Calculated properties

Compound; Symmetry; Functional; Result
yttrium zirconate; Pm; r2SCAN meta-GGA; unit-cell volume (Z = 1) 143.3 Å³
Sn₂Ca₆O; Fm3̄m; r2SCAN meta-GGA; unit cell volume (36 atoms) 950.0 Å³
Nb2O3; P4/m; r2SCAN meta-GGA; volume of the conventional unit cell (15 atoms) 181.6 Å³
Hg₃O₅S; C2; r2SCAN meta-GGA; "conventional cell volume 314.1 Å³; number of formula units Z 2"
Pt₂SnS₃Se₃; P3m1; rev-vdW-DF2; "volume of the conventional unit cell 189.5 Å³; number of atoms in the cell 9"
AlGa₄As₄Sb; R3m; r2SCAN meta-GGA; "unit cell volume (hexagonal axes) 718.8 Å³; number of formula units Z 3"
Hf₂SrBaO₆; Amm2; DFT-LDA; "unit cell volume 273.6 Å³; number of formula units Z 2; volume per atom 13.68 Å³"
In₂GeTe; I4̄2d; r2SCANh; "unit cell volume 519.5 Å³; number of formula units Z 4"
Mg₇Sr₂; R3̄m; r2SCAN meta-GGA; cell volume (hexagonal axes, 54 atoms) 1570 Å³
Mo₂ZrHfSi₂; Pmc2₁; DFT (PBEsol); "cell volume 196.1 Å³; number of formula units Z 2"
Si₅O₆; P4̄m2; r2SCAN+U; unit cell volume (11 atoms) 210.4 Å³
Al₂MgSe₄; P3m1; HSE06 hybrid DFT; volume of the unit cell (Z = 4) 667.5 Å³
FeHoC₂; Amm2; r2SCAN meta-GGA; volume of the conventional unit cell (Z = 2) 96.96 Å³
GaTlCs₂F₆; P3̄m1; r2SCAN meta-GGA; volume of the conventional unit cell (Z = 1) 238.0 Å³
ZrMnRh2; P4/mmm; DFT (PBEsol); unit cell volume (4 atoms) 60.67 Å³
In; R-3m; PET-MAD-S 1.6 (machine-learned potential); "unit cell volume (hexagonal axes) 234.7 Å³; number of atoms in the cell 9"
CsCl-type CuPd; -; SOGGA; "unit cell volume 25.70 Å³; number of formula units Z 1"
WReS4; P-6m2; rev-vdW-DF2; volume of the unit cell (6 atoms) 107.0 Å³
SrCaAuP; F-43m; DFT (PBEsol); unit-cell volume (Z = 4) 378.9 Å³
sillenite-type bismuth silicon oxide; -; AM05; "cell volume 1040 Å³; number of formula units Z 2"
Ti5Mo4Al; P4/mmm; HSE06 hybrid DFT; "volume of the conventional unit cell 157.8 Å³; number of formula units Z 1"
TiAl; P63/mmc; DFT (PBEsol); "volume of the unit cell (4 atoms) 65.05 Å³; volume per atom 16.26 Å³"
KRb3Sr4Bi4; I4mm; HSE06 hybrid DFT; "unit cell volume (24 atoms) 1147 Å³; volume per atom 47.77 Å³"
AlTm₂Si₂; Immm; r2SCAN meta-GGA; unit-cell volume (Z = 2) 194.1 Å³